At the r²SCAN level, Mn2ZrS4 (space group P4122) shows a frequency of the highest phonon mode of 378 1/cm, a zone-center wavenumber ν_LO of the highest longitudinal mode of 377 1/cm, a DOS-weighted average phonon frequency ω_av of 197 1/cm, a Θ_D from the first moment of the phonon DOS of 377 K, a largest gap in the phonon spectrum of 0 1/cm and an energy of zero-point lattice vibrations of 36.6 meV per atom.
According to r²SCAN+rVV10, LaCuSe2 (space group P2/m) has a frequency of the highest phonon mode of 218 1/cm, a zone-center wavenumber ν_LO of the highest longitudinal mode of 211 1/cm, a DOS-weighted average phonon frequency ω_av of 125 1/cm, a Θ_D from the first moment of the phonon DOS of 240 K, a largest gap in the phonon spectrum of 0 1/cm and an energy of zero-point lattice vibrations of 23.2 meV per atom.
According to r²SCAN, MgGe(BO3)2 (space group R-3) has a frequency of the highest phonon mode of 1431 1/cm, a zone-center wavenumber ν_LO of the highest longitudinal mode of 1431 1/cm, a DOS-weighted average phonon frequency ω_av of 578 1/cm, a Θ_D from the first moment of the phonon DOS of 1109 K, a largest gap in the phonon spectrum of 273 1/cm and an energy of zero-point lattice vibrations of 107.5 meV per atom.
According to r²SCAN+rVV10, Rb2CuCl3 (space group Pnma) has a frequency of the highest phonon mode of 236 1/cm, a zone-center wavenumber ν_LO of the highest longitudinal mode of 236 1/cm, a DOS-weighted average phonon frequency ω_av of 117 1/cm, a Θ_D from the first moment of the phonon DOS of 225 K, a largest gap in the phonon spectrum of 9 1/cm and an energy of zero-point lattice vibrations of 21.8 meV per atom.
At the r²SCAN+rVV10 level, 1T-zirconium(IV) sulfide (space group P-3m1, No. 164) shows a frequency of the highest phonon mode of 353 1/cm, a zone-center wavenumber ν_LO of the highest longitudinal mode of 350 1/cm, a DOS-weighted average phonon frequency ω_av of 219 1/cm, a Θ_D from the first moment of the phonon DOS of 421 K, a largest gap in the phonon spectrum of 0 1/cm and an energy of zero-point lattice vibrations of 40.8 meV per atom.
According to r²SCAN, GdRuO4 (space group C2/c, No. 15) has a frequency of the highest phonon mode of 761 1/cm, a DOS-weighted average phonon frequency ω_av of 351 1/cm, a Θ_D from the first moment of the phonon DOS of 674 K, a largest gap in the phonon spectrum of 0 1/cm, an energy of zero-point lattice vibrations of 65.3 meV per atom and an isochoric specific heat capacity (298 K) of 0.358 kJ/(kg K).
According to r²SCAN, LaPdGa6 (space group P4/mmm, No. 123) has a frequency of the highest phonon mode of 263 1/cm, a DOS-weighted average phonon frequency ω_av of 138 1/cm, a Θ_D from the first moment of the phonon DOS of 266 K, a largest gap in the phonon spectrum of 35 1/cm, an energy of zero-point lattice vibrations of 25.7 meV per atom and an isochoric specific heat capacity (298 K) of 0.288 kJ/(kg K).
At the r²SCAN+U level, MnO2 (space group I4/m) shows a frequency of the highest phonon mode of 810 1/cm, a DOS-weighted average phonon frequency ω_av of 448 1/cm, a Θ_D from the first moment of the phonon DOS of 860 K, a largest gap in the phonon spectrum of 36 1/cm, an energy of zero-point lattice vibrations of 83.4 meV per atom and an isochoric specific heat capacity (298 K) of 0.584 kJ/(kg K).
At the r²SCAN level, BeSeO3·H2O (space group P212121) shows a frequency of the highest phonon mode of 3409 1/cm, a zone-center wavenumber ν_LO of the highest longitudinal mode of 3409 1/cm, a DOS-weighted average phonon frequency ω_av of 763 1/cm, a Θ_D from the first moment of the phonon DOS of 1463 K, a largest gap in the phonon spectrum of 1436 1/cm and an energy of zero-point lattice vibrations of 141.8 meV per atom.
At the r²SCAN+rVV10 level, KHo2CuSe4 (space group Cmcm) shows a frequency of the highest phonon mode of 221 1/cm, a zone-center wavenumber ν_LO of the highest longitudinal mode of 221 1/cm, a DOS-weighted average phonon frequency ω_av of 128 1/cm, a Θ_D from the first moment of the phonon DOS of 246 K, a largest gap in the phonon spectrum of 0 1/cm and an energy of zero-point lattice vibrations of 23.9 meV per atom.
At the r²SCAN level, pure-silica chabazite (SiO2) (space group R-3m) shows a frequency of the highest phonon mode of 1243 1/cm, a DOS-weighted average phonon frequency ω_av of 564 1/cm, a Θ_D from the first moment of the phonon DOS of 1083 K, a largest gap in the phonon spectrum of 237 1/cm, an energy of zero-point lattice vibrations of 105.0 meV per atom and an isochoric specific heat capacity (298 K) of 0.735 kJ/(kg K). In the lab, SiO2 (quartz, P3121) shows a Debye temperature of 570 K (298 K, from elastic constants, from room-temperature elastic constants).
At the r²SCAN level, potassium fluoride (KF) (space group Fm-3m, No. 225) shows a frequency of the highest phonon mode of 324 1/cm, a zone-center wavenumber ν_LO of the highest longitudinal mode of 324 1/cm, a DOS-weighted average phonon frequency ω_av of 166 1/cm, a Θ_D from the first moment of the phonon DOS of 318 K, a largest gap in the phonon spectrum of 0 1/cm and an energy of zero-point lattice vibrations of 30.9 meV per atom. When it is measured, the zone-centre LO phonon is 330 cm⁻¹ and the Debye temperature is 333 K (rocksalt, calorimetric, low-temperature limit).
According to r²SCAN, ScSeS (space group P21) (remark: has imaginary modes; may be too low, without LO-TO splitting) has a frequency of the highest phonon mode of 335 1/cm.
According to r²SCAN, NZP-type sodium zirconium arsenate has a frequency of the highest phonon mode of 1032 1/cm, a zone-center wavenumber ν_LO of the highest longitudinal mode of 1032 1/cm, a DOS-weighted average phonon frequency ω_av of 390 1/cm, a Θ_D from the first moment of the phonon DOS of 748 K, a largest gap in the phonon spectrum of 297 1/cm and an energy of zero-point lattice vibrations of 72.6 meV per atom.
At the r²SCAN+rVV10 level, Cs2P2Se6 (space group Immm, No. 71) shows a frequency of the highest phonon mode of 522 1/cm, a zone-center wavenumber ν_LO of the highest longitudinal mode of 522 1/cm, a DOS-weighted average phonon frequency ω_av of 160 1/cm, a Θ_D from the first moment of the phonon DOS of 306 K, a largest gap in the phonon spectrum of 118 1/cm and an energy of zero-point lattice vibrations of 29.7 meV per atom.
At the r²SCAN+rVV10 level, GaSiPS (space group P3m1, No. 156) shows a frequency of the highest phonon mode of 497 1/cm, a zone-center wavenumber ν_LO of the highest longitudinal mode of 495 1/cm, a DOS-weighted average phonon frequency ω_av of 272 1/cm, a Θ_D from the first moment of the phonon DOS of 523 K, a largest gap in the phonon spectrum of 41 1/cm and an energy of zero-point lattice vibrations of 50.7 meV per atom.